DFT results

Li4GaOsO6 (space group C2) by HSE → calculated min. direct gap 2.84 eV
C8H3Br2NO2 (space group P-1, No. 2) by r2SCAN+rVV10 → energy above the hull (EAH) 243 meV atom⁻¹, cohesive energy E_c 5.32 eV atom⁻¹, ρ_calc 2.39 g/cm³
Y5Ni2Sb (space group I4/mcm) by r²SCAN → unsigned quadrupole coupling constant (QCC) of Sb 11.2 MHz, highest Sb NQR frequency 3.35 MHz
V6Ta7 (space group R-3m, No. 166) by r²SCAN → elastic stiffness constant C11 275 GPa, elastic stiffness constant C12 179 GPa, elastic stiffness constant C13 169 GPa, elastic stiffness constant C33 284 GPa, elastic stiffness constant C44 51.9 GPa, elastic stiffness constant C14 -2.6 GPa
Ga4Sb3As (space group I-42m, No. 121), H_i defect by r2SCAN+rVV10 with HSE06 band edges → zero-phonon transition energy for electron capture by the q = 0 defect 0.70 eV, relaxation energy E_rel (electron capture, initial charge 0) 1.18 eV
NaRb2AsBr6 (space group P2_1/c, No. 14) by r2SCAN+rVV10 → average QTAIM atomic volume of Rb 29.0 Å^3, average QTAIM atomic volume of Na 9.3 Å^3, average QTAIM atomic volume of As 15.6 Å^3, average QTAIM atomic volume of Br 39.3 Å^3
NiPd2Co5 (space group R3m, No. 160), Al_Co defect (site 2 of 5), x_Al = 20% by r²SCAN → near-Fermi-level density of states (DOS, window half-width ≈ 0.4 eV) 0.887 states/eV per atom, spin polarization near E_F -63.93 %, net μ_spin per cell 8.295 Bohr magnetons, highest spin magnetic moment among all atomic sites 1.994 Bohr magnetons
Ga2Ni4ScLa (space group P-6m2, No. 187) by r²SCAN → average QTAIM atomic volume of La 22.5 Å^3, average QTAIM atomic volume of Sc 10.7 Å^3, average QTAIM atomic volume of Ni 15.8 Å^3, average QTAIM atomic volume of Ga 16.4 Å^3
Ba2AsS3Br (space group Pnma, No. 62) by r2SCAN+rVV10 → energy above the hull (EAH) 0.0 meV atom⁻¹, cohesive energy E_c 4.38 eV atom⁻¹, ρ_calc 4.37 g/cm³
LaBa3 (space group P-6m2, No. 187) by SevenNet-0 (machine-learned potential) → lowest zone-center optical phonon frequency (negative if imaginary) 18.64 cm⁻¹
Ga5Co4Mn (space group P4/mmm, No. 123) by r²SCAN → root-mean-square displacement of Mn along one axis at 298 K 0.077 Å, root-mean-square displacement of Co along one axis at 298 K 0.072 Å, root-mean-square displacement of Ga along one axis at 298 K 0.069 Å
Y6Si2BiSe3 (space group C2/m, No. 12) by r2SCAN+rVV10 → ħω_p 3.01 eV, RMS Fermi velocity 6.83 ×10⁵ m/s, ρ_0 × λ 38.2 ×10⁻¹⁶ Ω m², ħω_p,min 2.61 eV, ω_p,max 3.37 eV, product of bulk resistivity and mean free path (ρ_0λ) along the optimal axis 31.9 ×10⁻¹⁶ Ω m²
SnAu14Pd (space group Amm2, No. 38) by r²SCAN → N(E_F) with SOC 0.31 per eV per atom
MgTeO4(11-1) slab (space group P2/c, No. 13), top layer O, then O and O, from the bulk band edges by HSE → surface ionization potential (IP) 8.85 eV
MgSc4 (space group I4/mmm, No. 139) by r²SCAN → Sc 3d PDOS at E_F (states/eV/Sc atom) 0.62
HgAg4Ge2S7 (space group Cc, No. 9), Co_Ge defect, at (0.35, 0.33, 0.78), Wyckoff 4a by r2SCAN with HSE06 band edges → transition level ε(-2/-1) measured from the VBM 1.12 eV, transition level ε(-2/-1) measured down from the CBM 0.51 eV
MgBa4Te5 (space group R-3m, No. 166) by GAM → enthalpy of formation -1.22 eV atom⁻¹
CuC2NH2Br (space group P-1, No. 2), 2D sheet, 1-layer slab by HSE06+D3 → calculated min. direct gap 2.120 eV
Cu3AsSe3S (space group Cm, No. 8) by HSE06 with spin–orbit coupling → intrinsic carrier conc. (T = 300 K) 1.1e+19 cm⁻³, intrinsic carrier conc. (T = 600 K) 3.2e+19 cm⁻³, intrinsic carrier conc. (T = 900 K) 7e+19 cm⁻³
sigma-nickel pyrophosphate, V_Ni^{0} defect, simulation box of 44 atoms by GGA-PBEsol (remark: not the ground state; doubtful: the moment doesn't fit the electron count, so bands are partly filled on this k-mesh) → calculated maximum gap around the Fermi energy 0.728 eV, calculated HOMO-LUMO energy gap ΔE_HL 0.000 eV
Nb4W3Cr (space group P4/mmm) by r²SCAN → mean atomic volume 16.4 Å3/atom
Ga3Pt2Y2 (space group C2/m, No. 12) by r²SCAN → Y 4d PDOS at E_F (states/eV/Y atom) 0.84, Pt 5d PDOS at E_F (states/eV/Pt atom) 0.26, Ga 4s PDOS at E_F (states/eV/Ga atom) 0.042, Ga 4p PDOS at E_F (states/eV/Ga atom) 0.42
Mo-Si amorphous alloy (37 at.% Si, balance Mo) by r²SCAN (remark: a learned potential made the glass; not converged) → thermopower at room temperature -0.4 μV/K
Ga7Hf (space group Fm-3m, No. 225) by r²SCAN → Hf 5d PDOS at E_F (states/eV/Hf atom) 0.59, Ga 4s PDOS at E_F (states/eV/Ga atom) 0.091, Ga 4p PDOS at E_F (states/eV/Ga atom) 0.24